{"compound": "Nb4K7Se12", "space_group": "P-62m, No. 189", "system": "bands: r2scan, kelvin: 600", "method": "r2SCAN+DMFT on the frontier bands at 600 K", "instantaneous local magnetic moment along one axis from DMFT on the frontier bands [μ_B]": 0.87}